First-principles data

indium aluminum oxide InAlO$_3$ [C2/m]; LDA; unit cell volume: 212.9 Å³; number of atoms in the cell: 20; volume per atom: 10.65 Å³
CsNbO3 [R3m]; r2SCAN; unit cell volume (hexagonal axes, Z = 3): 230.8 Å³
TiNbAl4 [F-43m]; PBEsol; unit cell volume: 375.1 Å³; number of formula units Z: 4
moganite (silica); non-SCC DFTB (tight binding); unit cell volume: 452.1 Å³; number of formula units Z: 12